{"compound": "Cs3SnPS7", "space_group": "P-1", "method": "r2SCAN meta-GGA", "r2SCAN gap without SOC [eV]": 2.46}
{"compound": "intermetallic SrYbCd2Bi4", "space_group": "I4mm", "method": "r2SCAN+rVV10", "Im ε_inter at ħω = 0.5 eV": 69, "Im ε_inter at ħω = 0.75 eV": 19, "Im ε_inter at ħω = 1 eV": 12, "Im ε_inter at ħω = 1.25 eV": 13, "Im ε_inter at ħω = 1.5 eV": 13, "Im ε_inter at ħω = 2 eV": 18}
{"compound": "YOF", "space_group": "Pnma", "method": "HSE06 hybrid DFT", "electronic dielectric constant": 3.13, "refractive index": 1.77, "double refraction": 0.046, "R (below Eg)": 0.077, "electronic polarizability αe [Å³ per formula unit]": 3.87, "expt.": "YOF (orthorhombic): refractive index = 1.76 (at 589 nm)"}
{"compound": "Sc5Zn3", "space_group": "P4/mmm", "method": "r2SCAN meta-GGA", "minimum scandium–zinc bond distance d_min [angstrom]": 2.88}
{"compound": "Li2SeBr6", "space_group": "P-31m", "method": "r2SCAN+rVV10", "hole effective mass mh* in the (001) plane [mₑ]": 2.3, "effective hole mass along the crystallographic c axis [mₑ]": 2.4}
{"compound": "Ba2MnSbO6", "space_group": "I4/mmm", "method": "r2SCAN+U", "magnetic moment on the manganese atom [μB]": 3.39}
{"compound": "manganese indium oxide (MnInO3)", "space_group": "P63/mmc", "method": "r2SCAN+U", "conduction-band effective mass [mₑ]": 0.76}
{"compound": "intermetallic Ta3VMn2", "space_group": "P4/mmm", "method": "r2SCAN meta-GGA", "heat of formation [eV per atom]": -0.1}
{"compound": "WC (10-10) on top of Ti (10-10), fit 2", "method": "r2SCAN+rVV10", "work of separation [J m-2]": 6.02, "shortest distance across the interface [angstrom]": 1.98, "Φ(film) − Φ(substrate) [eV]": 1.52}
{"compound": "TiIrP", "space_group": "Pnma", "system": "193Ir Mössbauer spectrum", "method": "r2SCAN meta-GGA", "Ir isomer shift relative to Ir metal [mm/s]": -0.40}
{"compound": "SrSeO4", "space_group": "I41/a", "method": "r2SCAN shifted to the HSE06 gap", "refractive index perpendicular to the c axis at 589 nm": 1.76, "c-axis refractive index at 589 nm": 1.74}
{"compound": "intermetallic CaNi2Cu10", "space_group": "Fmmm", "method": "r2SCAN meta-GGA", "Im ε_inter at ħω = 0.5 eV": 89, "Im ε_inter at ħω = 0.75 eV": 51, "Im ε_inter at ħω = 1 eV": 35, "Im ε_inter at ħω = 1.25 eV": 28, "Im ε_inter at ħω = 1.5 eV": 21, "Im ε_inter at ħω = 2 eV": 15}